DFT results

Formula, Symmetry, Method, Remark, ΔHf [eV per atom], experiment
Ce₂Mn₃Cu₉As₇, "P6̄, no. 174", DFT (r2SCAN), -, -0.5, -
In₄NAs₂Bi, "P3m1, no. 156", PET-MAD-S 1.6 (machine-learned potential), -, 0.0, -
Pd2Al, Pnma, DFT (r2SCAN), -, -0.8, -
ZnWN2, P63/mmc, DFT (r2SCAN), -, -0.4, -
ordered Mg₁.₅Zn₀.₅Cu, "Cmmm, no. 65", PET-OMAD-S (machine-learned potential), -, -0.1, -
SbP3S2Se4, Cm, rVV10, -, -0.1, -
Ca₃Au₅Ga₆, "Pmmn, no. 59", DFT (r2SCAN), -, -0.6, -
IrPtAl₂, "P4/mmm, no. 123", DFT (r2SCAN), -, -1.0, -
Mn3Si, I4/mmm, DFT (r2SCAN), -, -0.3, Mn3Si (Fm-3m): formation enthalpy = -103 kJ/mol (298 K)
Zr₁₂AgIn₃, "P4/mmm, no. 123", DFT (r2SCAN), -, -0.2, -
NaCu₄P₃, "R3̄m, no. 166", DFT (r2SCAN), -, -0.2, -
CaLaIr₄, "F4̄3m, no. 216", DFT (r2SCAN), -, -0.7, -
Ba₄N₂HBr, "R3̄m, no. 166", PET-OMAD-S (machine-learned potential), -, -0.9, -
BaWO3, Pm-3m, SCAN, -, -2.6, -
Mo3Co3Ag2, Pmm2, AM05, doubtful: it includes the strain energy of another functional's geometry, 0.5, -
YMo4N5, Pbcm, DFT (r2SCAN), -, -0.8, -
Mn3WO6, R3, r2SCAN+U, -, -2.1, -
ScMnPt₂, "P4/mmm, no. 123", DFT-LDA, -, -0.7, -
Sc₃Ir₂In₃, "P6̄2m, no. 189", DFT (r2SCAN), -, -0.8, -
In₃GaAlAs₅, "R3m, no. 160", DFT (r2SCAN), -, -0.4, -
TmHg₃, "P6₃/mmc, no. 194", DFT (r2SCAN), -, -0.4, -
Pr₂Ir₂Ga, "C2/c, no. 15", DFT (r2SCAN), -, -0.8, -
Hf₂ZnN, "P6₃/mmc, no. 194", DFT (PBEsol), -, -1.0, -
Ba2MgHgAs4, I-4m2, DFT (PBEsol), -, -0.7, -